Simulation summary

r2SCAN+rVV10 predicts that CsNaHgSe [P4/nmm] has a Na quadrupolar coupling magnitude of 0.402 MHz, a max. NQR freq. (Na) of 0.201 MHz, an EFG V$_{zz}$ (Se) of 7.11 ×10²¹ V/m² and a quadrupole asymmetry parameter for selenium of 0.00.

DFT (r2SCAN) predicts that TiPtZn [P63/mmc] has a CIELAB lightness L* of 83, a CIELAB a* of -4, a b* (CIELAB color) of 7 and a CIELAB chroma of 8.

r2SCAN+U gives Fe$_{6}$O$_{7}$F$_{5}$ [C2] an E$_{hull}$ of 48 meV/atom and a density of 4.58 g/cm^3.

hybrid DFT (HSE06) gives the $\mathrm{V_{N}}$–$\mathrm{Be_{Al}}$ pair in wurtzite aluminum nitride [P6$_{3}$mc] a binding energy for ($\mathrm{Be_{Al}}$-$\mathrm{V_{N}}$)$^{••}$ formed from $\mathrm{Be_{Al}}^{×}$ + $\mathrm{V_{N}}^{••}$ (isolated defects minus complex) of 2.85 eV, a binding energy for ($\mathrm{Be_{Al}}$-$\mathrm{V_{N}}$)$^{•}$ formed from $\mathrm{Be_{Al}}^{×}$ + $\mathrm{V_{N}}^{•}$ (isolated defects minus complex) of 2.19 eV, a binding energy for ($\mathrm{Be_{Al}}$-$\mathrm{V_{N}}$)$^{×}$ formed from $\mathrm{Be_{Al}}$′ + $\mathrm{V_{N}}^{•}$ (isolated defects minus complex) of 1.46 eV and a binding energy for ($\mathrm{Be_{Al}}$-$\mathrm{V_{N}}$)′ formed from $\mathrm{Be_{Al}}$′ + $\mathrm{V_{N}}^{×}$ (isolated defects minus complex) of 0.61 eV.

DFT (r2SCAN) predicts that MnAu$_{7}$In$_{2}$Sb$_{2}$ [I4/mmm] has a theoretical bandgap energy of 0.0 eV.

DFT (r2SCAN) predicts that MnPdVSe$_{4}$ [Cm] has a maximum spin moment within an atomic sphere of 4.12 μ_B.

r2SCAN with HSE06 band edges gives $\mathrm{V_{Cs}}$ in Cs$_{2}$Pd(N$_{3}$)$_{4}$ (cesium tetraazidopalladate(II)) [P2$_{1}$/c] (at the chemical potentials of the host's decomposition phases) (remark: further charges may be stable) a defect formation energy ΔH$_{D}$,q (q = 0, E$_{F}$ = E$_{V}$) of 3.51 eV and a defect formation energy ΔH$_{D}$,q (q = -1, E$_{F}$ = E$_{V}$) of 4.61 eV.

DFT (r2SCAN) gives TaAs$_{2}$ (tantalum diarsenide) [C2/m] a single-axis rms displacement u$_{rms}$ (Ta, 0 K) of 0.026 Å and a single-axis rms displacement u$_{rms}$ (As, 0 K) of 0.036 Å.

r2SCAN+rVV10 and r2SCAN predicts that AgBiSeS [P6$_{3}$mc] has an effective longitudinal optical phonon frequency of 21 meV.

DFT (r2SCAN) gives CaGa$_{2}$Te$_{4}$ [P$\bar{3}$m1] an atomic volume of 34 Å3/atom.

r2SCAN+rVV10 with HSE06 band edges gives $\mathrm{Se_{Bi}}$ in ordered Bi$_{2}$Se$_{1.5}$S$_{1.5}$ [Pmc2$_{1}$] (2b position, fractional coordinates 0.5, 0.21, 0.65) a (+/-) level relative to the valence band maximum of 1.03 eV and a (+/-) level's depth below the conduction band minimum of 0.65 eV.

DFT (r2SCAN) gives BaAgAuSn$_{2}$ [I$\bar{4}$m2] an optical dielectric constant (real part, 633 nm) of 5.4 and an ε″(633 nm) of 14.

HSEsol predicts that the (111) face of Cs$_{2}$PoI$_{6}$ [Fm$\bar{3}$m] (6.8 Å thick film) has a VBM depth below vacuum of 6.6 eV.

DFT (r2SCAN) gives beta-mercuric chromate an E$_{hull}$ of 0.0 meV/atom, a cohesive energy (E$_{coh}$) of 3.87 eV/atom, a density of 5.84 g/cm^3 and a SOC-corrected formation energy of -1.314 eV/atom. Experimentally, HgCrO4 (monoclinic) has a density of 6.06 g/cm³ (298 K).

DFT (r2SCAN) predicts that RuRh$_{2}$PtGa$_{4}$ [R$\bar{3}$m] has an Im ε$_{inter}$ at ħω = 0.5 eV of 27, an Im ε$_{inter}$ at ħω = 0.75 eV of 33, an Im ε$_{inter}$ at ħω = 1 eV of 29, an Im ε$_{inter}$ at ħω = 1.25 eV of 23, an Im ε$_{inter}$ at ħω = 1.5 eV of 18 and an Im ε$_{inter}$ at ħω = 2 eV of 22.

DFT (r2SCAN) gives Y$_{2}$Pt$_{6}$GaB [R$\bar{3}$m] an EFG V$_{zz}$ (B) of -0.23 ×10²¹ V/m², a quadrupole asymmetry parameter for boron of 0.00, a B quadrupolar coupling magnitude of 0.226 MHz and a max. NQR freq. (B) of 0.113 MHz.